Computed values

## Mn3Cr(PO4)6 (R3)
r2SCAN+U results
electron effective mass in the ab plane: 5.4 m0
electron effective mass along c: 4.9 m0

## tetragonal SnRh5Mg2P2 (No. 127)
DFT (r2SCAN) results
electric field gradient (EFG) V_zz at magnesium nuclei: 0.85 ×10²¹ V/m²
EFG asymmetry (Mg): 0.92
Mg quadrupolar coupling constant C_Q (absolute value): 4.08 MHz
highest nuclear quadrupole resonance frequency of magnesium: 1.09 MHz
electric field gradient (EFG) V_zz at tin nuclei: 1.00 ×10²¹ V/m²
EFG asymmetry (Sn): 0.00

## monoclinic Pd4TiHf2As4 (No. 6), hole carriers
r2SCAN + spin-orbit coupling results
remark: The undoped crystal's own electrons and holes change the coefficient by 10 μV/K or more up to 10²⁰ per cm³ at 300 K, up to 10²¹ at 600 K and up to 10²¹ at 900 K, and the second set's often at heavier doping and lower temperature too. Those values hang on the overlap, and on giving electrons and holes the same relaxation time. r2SCAN can close a real gap. HSE06 gives these bands no gap
absolute Seebeck coefficient S(T = 300 K) at doping level N = 1e+18 cm⁻³: 4 uV/K
absolute Seebeck coefficient S(T = 300 K) at doping level N = 1e+19 cm⁻³: 6 uV/K
absolute Seebeck coefficient S(T = 300 K) at doping level N = 1e+20 cm⁻³: 23 uV/K
absolute Seebeck coefficient S(T = 300 K) at doping level N = 1e+21 cm⁻³: 34 uV/K

## monoclinic potassium tungstate (No. 12)
DFT (r2SCAN) results
calculated E_g^dir: 5.43 eV
calculated E_g^SOC: 5.24 eV